Compound; Space group; Case; Functional; Result
Al3Cu2Ba; P6/mmm; -; r²SCAN; "absorptive part of the interband relative permittivity at 3 eV 12; absorptive part of the interband relative permittivity at 5 eV 6.6"
BaSrCa2In2; P-3m1; -; r²SCAN; "first-neighbor distance r(Ca–In) 3.28 Å; first-neighbor distance r(Sr–Ca) 3.71 Å; first-neighbor distance r(Ba–In) 3.92 Å"
BeCaSi2S6; I4/mcm; -; r2SCAN+rVV10; magnetic moment 0.0 μ_B/atom
PbNa2Rb3F9; P-3m1; -; r2SCAN shifted to the HSE06 gap; "photon energy at which the direct absorption coefficient reaches 1 μm⁻¹ 3.97 eV; calculated offset of the absorption onset above the band gap 0.54 eV; photon energy at which the direct absorption coefficient reaches 10 μm⁻¹ 6.58 eV; direct absorption coefficient at 589 nm 0.00 per μm; theoretical maximum power conversion efficiency of a 0.5 μm thick solar cell from direct absorption 0.8 %"
AuPtNb; Cmcm; -; r²SCAN; ΔH_f -0.4 eV per atom
La3PtZn3; Imm2; -; r²SCAN; ρ × λ (worst axis) 29.3 ×10⁻¹⁶ Ω m²
Ag2ZnGeTe4; I-4; -; r2SCAN+rVV10 shifted to the HSE06 gap; "real part of the refractive index at 589 nm with the electric field perpendicular to c 2.93; n_c(589 nm) 2.67"
SnAuSbTe3(0 1 0); P21/m; t_film = 8.6 Å; HISS; CBM depth below vacuum 4.0 eV
Mn2VO5; C2/c; -; PBE+U; ΔH_f -2.1 eV per atom
AlSb2Te2BrCl4; C2/c; -; r2SCAN+rVV10; "Al 3p electron count per atom (filled states) 1.5; Sb 5s electron count per atom (filled states) 1.9; antimony 5s band centre (filled states only, valence band top at zero) -8.44 eV; Sb 5p electron count per atom (filled states) 2.6; Te 5s electron count per atom (filled states) 1.9; tellurium 5s band centre (filled states only, valence band top at zero) -10.86 eV"
CrCoCuO4; P4122; -; r2SCAN+U; "m_h* (ab plane) 2.1 m_e; hole eff. mass (c direction) 9.1 m_e"
BaMg2As2O8; R-3; electrons in the conduction band; HSE06 + SOC; "absolute Seebeck coefficient S(T = 600 K) at doping level N = 1e+18 cm⁻³ -476 μV/K; absolute Seebeck coefficient S(T = 600 K) at doping level N = 1e+19 cm⁻³ -282 μV/K; absolute Seebeck coefficient S(T = 600 K) at doping level N = 1e+20 cm⁻³ -112 μV/K"
C4H14I6N2Pb; P21/c; -; r2SCAN+rVV10 shifted to the HSE06 gap; "n_∞ 2.05; electronic part of the relative permittivity (ε_el) 4.20; refractive index at 589 nm 2.18; long-wavelength Δn 0.117; double refraction for 589 nm light 0.131; reciprocal dispersive power 9.3"
PtZrH; P4/nmm; -; r²SCAN; "400–700 nm absorption cross section per volume of a sphere in water in the small-particle limit 10 μm²/μm³; 700–1350 nm absorption cross section per volume of a sphere in water in the small-particle limit 7.1 μm²/μm³"
LaInAs2O8; I-4; temp. 600 K; r²SCAN; "frequency at which the normalised accumulated lattice thermal conductivity reaches 50% 78 cm^-1; frequency at which the normalised accumulated lattice thermal conductivity reaches 90% 419 cm^-1"
RuNiSb6; C2/m; -; r²SCAN; "average Bader volume of Ni 14.5 Å³; average Bader volume of Ru 19.4 Å³; average Bader volume of Sb 26.9 Å³"